{"compound": "BaTa2Se6", "space_group": "P-31m", "method": "r²SCAN+rVV10", "bulk modulus (K) [GPa]": 33.2}
{"compound": "Se4 Ti1 U1", "space_group": "P2/m", "method": "r²SCAN+rVV10", "DOS at the Fermi level (SOC included) [per eV per atom]": 0.46}
{"compound": "S3 Sb3 Se1", "space_group": "P1̄", "system": "n-type conduction", "method": "r²SCAN + SOC", "remark": "The undoped crystal's own electrons and holes change the coefficient by 10 μV/K or more up to 10²¹ per cm³ at 300 K, up to 10²¹ at 600 K and up to 10²¹ at 900 K, and the second set's often at heavier doping and lower temperature too. Those values, of which some even have their sign reversed, hang on the overlap, and on giving electrons and holes the same relaxation time. r2SCAN can close a real gap. HSE06 gives these bands no gap", "Seebeck coefficient S at T = 300 K and doping concentration 1e+18 cm⁻³ [uV/K]": -1, "Seebeck coefficient S at T = 300 K and doping concentration 1e+19 cm⁻³ [uV/K]": -1, "Seebeck coefficient S at T = 300 K and doping concentration 1e+20 cm⁻³ [uV/K]": 0, "Seebeck coefficient S at T = 300 K and doping concentration 1e+21 cm⁻³ [uV/K]": 0}
{"compound": "AgMgP2O7", "space_group": "C2", "method": "DFT (r2SCAN)", "bulk modulus B_0 [GPa]": 113}
{"compound": "BaZrSe3", "space_group": "Pnma", "method": "r²SCANh", "formation energy per atom [eV per atom]": -1.98}
{"compound": "Ba7Pt(BO3)6", "space_group": "R-3", "system": "at 600 K", "method": "DFT (r2SCAN)", "wavenumber below which modes carry 50% of the heat in a polycrystal with 100 nm grains [cm^-1]": 41, "wavenumber below which modes carry 90% of the heat in a polycrystal with 100 nm grains [cm^-1]": 119}
{"compound": "Ba2 C6 Mg1 N6 O6", "space_group": "R3̄", "method": "hybrid DFT (HSE06)", "theoretical VBM–CBM gap [eV]": 5.74}
{"compound": "Bi1 S2", "space_group": "C2/m", "system": "selenium incorporated on the sulfur sublattice (SeS), site multiplicity 4, Wyckoff letter i, coordinates 0.46, 0, 0.05", "method": "r²SCAN+rVV10 with HSE06 band edges", "remark": "further charges may be stable", "(2+/0) CTL above the VBM [eV]": 0.17, "(2+/0) CTL below the CBM [eV]": 1.52, "(0/2−) CTL above the VBM [eV]": 1.39, "(0/2−) CTL below the CBM [eV]": 0.31}
{"compound": "YNiPd2Ga4", "space_group": "R-3m", "method": "DFT (r2SCAN)", "N_4d(E_F) of Y in states/(eV·Y atom)": 0.69, "N_3d(E_F) of Ni in states/(eV·Ni atom)": 0.60, "N_4d(E_F) of Pd in states/(eV·Pd atom)": 0.20, "N_4s(E_F) of Ga in states/(eV·Ga atom)": 0.036, "N_4p(E_F) of Ga in states/(eV·Ga atom)": 0.29}
{"compound": "As1 F6 Li1", "space_group": "R3̄", "system": "silicon incorporated on the arsenic sublattice (SiAs)", "method": "r²SCAN with HSE06 band edges", "remark": "further charges may be stable", "ZPL position for electron capture by a center of charge 0 [eV]": 4.23, "lattice relaxation energy for electron capture by the 0 charge state [eV]": 2.66, "mean phonon energy E_ph for capture of an electron by the 0 charge state [meV]": 69, "Huang–Rhys factor S (lower bound, electron capture, q = 0)": 38.7, "classical energy barrier to non-radiative electron capture by the defect in charge state 0 [eV]": 0.23, "vertical emission energy for radiative electron capture by the 0 state [eV]": 1.57}
{"compound": "Co3 Pd1 Se8", "space_group": "C2/m", "method": "r²SCAN+rVV10", "cell volume per atom [Å3/atom]": 18.2}
{"compound": "F4 Fe1", "space_group": "I4₁/amd", "method": "r²SCAN+U", "largest atomic magnetic moment [μB]": 4.10, "saturation magnetisation μ_0M_s [T]": 0.00, "energy change from FM to the most stable non-FM ordering [meV per magnetic atom]": -84}
{"compound": "Ga1 Mg1 Sr2", "space_group": "Fm3̄m", "method": "DFT (r2SCAN)", "Drude plasma frequency [eV]": 4.20, "rms Fermi velocity ⟨v_F²⟩^(1/2) [×10⁵ m/s]": 5.55, "ρ·λ [×10⁻¹⁶ Ω m²]": 16.5}
{"compound": "Sc2CO", "space_group": "C2/c", "method": "DFT (r2SCAN)", "single-crystal elastic constant C46 [GPa]": -1.4}
{"compound": "BaSn2S5", "space_group": "Pccn", "method": "r²SCAN+rVV10", "mean on-site force constant Φ_ii of Ba [N/m]": 57, "mean on-site force constant Φ_ii of Sn [N/m]": 202, "mean on-site force constant Φ_ii of S [N/m]": 116}
{"compound": "cristobalite-type BPO₄", "system": "at 12 GPa", "method": "PET-OMAD-S (machine-learned potential)", "remark": "without LO-TO splitting", "maximum zone-center phonon frequency (no LO-TO splitting) [cm^-1]": 1081}